Compound	Symmetry	Theory	Remark	Result
KBBF	R32, #155	DFT-r2SCAN	signs depend on the cell's orientation	piezoelectric strain coefficient (d11) -0.2 pC/N; piezoelectric strain coefficient (d14) 1.5 pC/N
Ti2V2O7	P1	r2SCAN+U and HSE06	signs depend on the cell's orientation	piezoelectric strain coefficient (d31) 0.0 pC/N; piezoelectric strain coefficient (d32) 2.2 pC/N; piezoelectric strain coefficient (d33) 2.1 pC/N; piezoelectric strain coefficient (d34) 4.1 pC/N; piezoelectric strain coefficient (d35) -3.8 pC/N; piezoelectric strain coefficient (d36) -5.1 pC/N
Mg3B7O13F boracite	-	DFT-r2SCAN	signs depend on the cell's orientation	piezoelectric strain coefficient (d15) -1.1 pC/N; piezoelectric strain coefficient (d22) 0.9 pC/N; piezoelectric strain coefficient (d31) -0.3 pC/N; piezoelectric strain coefficient (d33) 2.4 pC/N
SbP3O9	Cc	DFT-r2SCAN	signs depend on the cell's orientation	piezoelectric strain coefficient (d31) 1.2 pC/N; piezoelectric strain coefficient (d32) 2.4 pC/N; piezoelectric strain coefficient (d33) -7.0 pC/N; piezoelectric strain coefficient (d35) 5.1 pC/N
MoO(PO4)	Cc, #9	r2SCAN+U and HSE06	signs depend on the cell's orientation	piezoelectric strain coefficient (d31) 1.9 pC/N; piezoelectric strain coefficient (d32) -4.5 pC/N; piezoelectric strain coefficient (d33) 11.5 pC/N; piezoelectric strain coefficient (d35) 17.7 pC/N
CdZnSi2As4	I-4, #82	DFT-r2SCAN	signs depend on the cell's orientation	piezoelectric strain coefficient (d14) 0.5 pC/N; piezoelectric strain coefficient (d15) 0.1 pC/N; piezoelectric strain coefficient (d31) 0.0 pC/N; piezoelectric strain coefficient (d36) -2.9 pC/N
silver sulfide iodide	R3, #146	DFT-r2SCAN	signs depend on the cell's orientation	piezoelectric strain coefficient (d11) -5.8 pC/N; piezoelectric strain coefficient (d14) 14.7 pC/N; piezoelectric strain coefficient (d15) -15.6 pC/N; piezoelectric strain coefficient (d22) 5.2 pC/N; piezoelectric strain coefficient (d31) -1.5 pC/N; piezoelectric strain coefficient (d33) 7.1 pC/N
NiNbO4	I41md, #109	r2SCAN+U and HSE06	signs depend on the cell's orientation	piezoelectric strain coefficient (d15) 7.2 pC/N; piezoelectric strain coefficient (d31) 1.8 pC/N; piezoelectric strain coefficient (d33) 1.8 pC/N
In4As3P	P-43m, #215	r2SCAN+rVV10 and r2SCAN	signs depend on the cell's orientation	piezoelectric strain coefficient (d14) 1.4 pC/N
ZnInPS	R3m, #160	DFT-r2SCAN	signs depend on the cell's orientation	piezoelectric strain coefficient (d15) -0.4 pC/N; piezoelectric strain coefficient (d22) 0.8 pC/N; piezoelectric strain coefficient (d31) 0.3 pC/N; piezoelectric strain coefficient (d33) 0.7 pC/N